Computed values

PtNiVTa in Pmmm / r2SCAN / Ta 5d projected DOS at the Fermi level (states/eV per Ta atom) 0.54 / V 3d projected DOS at the Fermi level (states/eV per V atom) 1.19 / Ni 3d projected DOS at the Fermi level (states/eV per Ni atom) 0.51 / Pt 5d projected DOS at the Fermi level (states/eV per Pt atom) 0.26
Sc2Mg2Ir4B in I4/mmm / r2SCAN / Sc 3d projected DOS at the Fermi level (states/eV per Sc atom) 0.16 / Ir 5d projected DOS at the Fermi level (states/eV per Ir atom) 0.17 / B 2p projected DOS at the Fermi level (states/eV per B atom) 0.28
Ca3SiN in Pm-3m / r2SCAN / Ca 3d projected DOS at the Fermi level (states/eV per Ca atom) 0.30 / Si 3p projected DOS at the Fermi level (states/eV per Si atom) 1.64 / N 2p projected DOS at the Fermi level (states/eV per N atom) 0.27
Ca6Ge5N2 in Pmmn / r2SCAN / Ca 3d projected DOS at the Fermi level (states/eV per Ca atom) 0.093 / Ge 4s projected DOS at the Fermi level (states/eV per Ge atom) 0.003 / Ge 4p projected DOS at the Fermi level (states/eV per Ge atom) 0.14 / N 2p projected DOS at the Fermi level (states/eV per N atom) 0.049
Mn5Si3-type Y5Si3 / r2SCAN / Y 4d projected DOS at the Fermi level (states/eV per Y atom) 0.71 / Si 3p projected DOS at the Fermi level (states/eV per Si atom) 0.075
AgTlFr2I6 in Fm-3m / r²SCAN+rVV10 / Tl 6s projected DOS at the Fermi level (states/eV per Tl atom) 0.12 / Tl 6p projected DOS at the Fermi level (states/eV per Tl atom) 0.042 / Ag 4d projected DOS at the Fermi level (states/eV per Ag atom) 0.39 / I 5p projected DOS at the Fermi level (states/eV per I atom) 0.36
BaMg2Sn4 in Immm / r2SCAN / Ba 5d projected DOS at the Fermi level (states/eV per Ba atom) 0.30 / Sn 5s projected DOS at the Fermi level (states/eV per Sn atom) 0.029 / Sn 5p projected DOS at the Fermi level (states/eV per Sn atom) 0.31
Bi2GaAu3 in Imm2 / r2SCAN / Au 5d projected DOS at the Fermi level (states/eV per Au atom) 0.094 / Ga 4s projected DOS at the Fermi level (states/eV per Ga atom) 0.14 / Ga 4p projected DOS at the Fermi level (states/eV per Ga atom) 0.35 / Bi 6s projected DOS at the Fermi level (states/eV per Bi atom) 0.028 / Bi 6p projected DOS at the Fermi level (states/eV per Bi atom) 0.54
Co6LaGe4 in P-6m2 / r2SCAN / La 5d projected DOS at the Fermi level (states/eV per La atom) 0.27 / La 4f projected DOS at the Fermi level (states/eV per La atom) 0.052 / Co 3d projected DOS at the Fermi level (states/eV per Co atom) 0.64 / Ge 4s projected DOS at the Fermi level (states/eV per Ge atom) 0.022 / Ge 4p projected DOS at the Fermi level (states/eV per Ge atom) 0.15
Sc5Mg4Cu in P4/mmm / r2SCAN / Sc 3d projected DOS at the Fermi level (states/eV per Sc atom) 1.19 / Cu 3d projected DOS at the Fermi level (states/eV per Cu atom) 0.13
Ni5BaGe3 in Cmcm / r2SCAN / Ba 5d projected DOS at the Fermi level (states/eV per Ba atom) 0.34 / Ni 3d projected DOS at the Fermi level (states/eV per Ni atom) 0.55 / Ge 4s projected DOS at the Fermi level (states/eV per Ge atom) 0.039 / Ge 4p projected DOS at the Fermi level (states/eV per Ge atom) 0.34
AgPtSr2 in P2_1/m / r2SCAN / Sr 4d projected DOS at the Fermi level (states/eV per Sr atom) 0.37 / Pt 5d projected DOS at the Fermi level (states/eV per Pt atom) 0.10 / Ag 4d projected DOS at the Fermi level (states/eV per Ag atom) 0.020
In3FeY8 in P6_3mc / r2SCAN / Y 4d projected DOS at the Fermi level (states/eV per Y atom) 0.32 / Fe 3d projected DOS at the Fermi level (states/eV per Fe atom) 0.38 / In 5s projected DOS at the Fermi level (states/eV per In atom) 0.007 / In 5p projected DOS at the Fermi level (states/eV per In atom) 0.15
Ir5RhHf6 in C2/m / r2SCAN / Hf 5d projected DOS at the Fermi level (states/eV per Hf atom) 0.37 / Rh 4d projected DOS at the Fermi level (states/eV per Rh atom) 0.27 / Ir 5d projected DOS at the Fermi level (states/eV per Ir atom) 0.16
Sc4PtGeO in Cmcm / r2SCAN / Sc 3d projected DOS at the Fermi level (states/eV per Sc atom) 0.43 / Pt 5d projected DOS at the Fermi level (states/eV per Pt atom) 0.089 / Ge 4s projected DOS at the Fermi level (states/eV per Ge atom) 0.002 / Ge 4p projected DOS at the Fermi level (states/eV per Ge atom) 0.075 / O 2p projected DOS at the Fermi level (states/eV per O atom) 0.019
Ga3InAg4Ba2 in P-4m2 / r2SCAN / Ba 5d projected DOS at the Fermi level (states/eV per Ba atom) 0.77 / Ag 4d projected DOS at the Fermi level (states/eV per Ag atom) 0.075 / In 5s projected DOS at the Fermi level (states/eV per In atom) 0.053 / In 5p projected DOS at the Fermi level (states/eV per In atom) 0.69 / Ga 4s projected DOS at the Fermi level (states/eV per Ga atom) 0.046 / Ga 4p projected DOS at the Fermi level (states/eV per Ga atom) 0.97
La5Ge2C2 in Pbam / r2SCAN / La 5d projected DOS at the Fermi level (states/eV per La atom) 0.20 / La 4f projected DOS at the Fermi level (states/eV per La atom) 0.032 / Ge 4s projected DOS at the Fermi level (states/eV per Ge atom) 0.002 / Ge 4p projected DOS at the Fermi level (states/eV per Ge atom) 0.080 / C 2p projected DOS at the Fermi level (states/eV per C atom) 0.050
TiNiSi-type PtTiGe / r2SCAN / Ti 3d projected DOS at the Fermi level (states/eV per Ti atom) 0.26 / Pt 5d projected DOS at the Fermi level (states/eV per Pt atom) 0.060 / Ge 4s projected DOS at the Fermi level (states/eV per Ge atom) 0.002 / Ge 4p projected DOS at the Fermi level (states/eV per Ge atom) 0.033
Nb2AgSe2S4 in C2/m / r²SCAN+rVV10 / Ag 4d projected DOS at the Fermi level (states/eV per Ag atom) 0.58 / Nb 4d projected DOS at the Fermi level (states/eV per Nb atom) 0.57 / Se 4p projected DOS at the Fermi level (states/eV per Se atom) 0.97 / S 3p projected DOS at the Fermi level (states/eV per S atom) 0.36
SnAlAu4Li2 in R-3m / r2SCAN / Au 5d projected DOS at the Fermi level (states/eV per Au atom) 0.084 / Al 3p projected DOS at the Fermi level (states/eV per Al atom) 0.40 / Sn 5s projected DOS at the Fermi level (states/eV per Sn atom) 0.079 / Sn 5p projected DOS at the Fermi level (states/eV per Sn atom) 0.53
In2Sr10N3 in C2/m / r²SCAN+rVV10 / Sr 4d projected DOS at the Fermi level (states/eV per Sr atom) 0.049 / In 5s projected DOS at the Fermi level (states/eV per In atom) 0.002 / In 5p projected DOS at the Fermi level (states/eV per In atom) 0.19 / N 2p projected DOS at the Fermi level (states/eV per N atom) 0.008
GaGd3O in Pm-3m / r2SCAN / Gd 5d projected DOS at the Fermi level (states/eV per Gd atom) 0.50 / Gd 4f projected DOS at the Fermi level (states/eV per Gd atom) 0.067 / Ga 4s projected DOS at the Fermi level (states/eV per Ga atom) 0.034 / Ga 4p projected DOS at the Fermi level (states/eV per Ga atom) 0.16 / O 2p projected DOS at the Fermi level (states/eV per O atom) 0.050
FeAs2O7 in C2 / r²SCAN+U / Fe 3d projected DOS at the Fermi level (states/eV per Fe atom) 0.29 / As 4s projected DOS at the Fermi level (states/eV per As atom) 0.004 / As 4p projected DOS at the Fermi level (states/eV per As atom) 0.012 / O 2p projected DOS at the Fermi level (states/eV per O atom) 0.19
Sc5CuSe4 in I4/m / r2SCAN / Cu 3d projected DOS at the Fermi level (states/eV per Cu atom) 0.058 / Sc 3d projected DOS at the Fermi level (states/eV per Sc atom) 0.45 / Se 4p projected DOS at the Fermi level (states/eV per Se atom) 0.038
Au2Ho7Te2 in C2/m / r2SCAN / Ho 5d projected DOS at the Fermi level (states/eV per Ho atom) 0.74 / Au 5d projected DOS at the Fermi level (states/eV per Au atom) 0.067 / Te 5s projected DOS at the Fermi level (states/eV per Te atom) 0.009 / Te 5p projected DOS at the Fermi level (states/eV per Te atom) 0.046
CoEuLaH6 in F-43m / r2SCAN / La 5d projected DOS at the Fermi level (states/eV per La atom) 0.032 / La 4f projected DOS at the Fermi level (states/eV per La atom) 0.006 / Eu 5d projected DOS at the Fermi level (states/eV per Eu atom) 0.027 / Eu 4f projected DOS at the Fermi level (states/eV per Eu atom) 0.048 / Co 3d projected DOS at the Fermi level (states/eV per Co atom) 0.012 / H 1s projected DOS at the Fermi level (states/eV per H atom) 0.002
Ir5Ni4Ta4 in I4/m / r2SCAN / Ta 5d projected DOS at the Fermi level (states/eV per Ta atom) 0.40 / Ni 3d projected DOS at the Fermi level (states/eV per Ni atom) 0.58 / Ir 5d projected DOS at the Fermi level (states/eV per Ir atom) 0.27
ZnIr3Ti4 in Fmmm / r2SCAN / Ti 3d projected DOS at the Fermi level (states/eV per Ti atom) 1.17 / Ir 5d projected DOS at the Fermi level (states/eV per Ir atom) 0.35 / Zn 3d projected DOS at the Fermi level (states/eV per Zn atom) 0.016
In2Ca2Sr2N in I4_1/amd / r2SCAN / Sr 4d projected DOS at the Fermi level (states/eV per Sr atom) 0.46 / Ca 3d projected DOS at the Fermi level (states/eV per Ca atom) 0.16 / In 5s projected DOS at the Fermi level (states/eV per In atom) 0.005 / In 5p projected DOS at the Fermi level (states/eV per In atom) 0.77 / N 2p projected DOS at the Fermi level (states/eV per N atom) 0.041
SnCuCe in P6_3/mmc / r2SCAN / Ce 5d projected DOS at the Fermi level (states/eV per Ce atom) 0.24 / Ce 4f projected DOS at the Fermi level (states/eV per Ce atom) 0.071 / Cu 3d projected DOS at the Fermi level (states/eV per Cu atom) 0.037 / Sn 5s projected DOS at the Fermi level (states/eV per Sn atom) 0.002 / Sn 5p projected DOS at the Fermi level (states/eV per Sn atom) 0.076
Ba2SbTe5 in I4mm / r²SCAN+rVV10 / Ba 5d projected DOS at the Fermi level (states/eV per Ba atom) 0.055 / Sb 5s projected DOS at the Fermi level (states/eV per Sb atom) 0.086 / Sb 5p projected DOS at the Fermi level (states/eV per Sb atom) 0.29 / Te 5s projected DOS at the Fermi level (states/eV per Te atom) 0.020 / Te 5p projected DOS at the Fermi level (states/eV per Te atom) 0.27
Au4CaGe2 in C2/m / r2SCAN / Ca 3d projected DOS at the Fermi level (states/eV per Ca atom) 0.14 / Au 5d projected DOS at the Fermi level (states/eV per Au atom) 0.049 / Ge 4s projected DOS at the Fermi level (states/eV per Ge atom) 0.046 / Ge 4p projected DOS at the Fermi level (states/eV per Ge atom) 0.24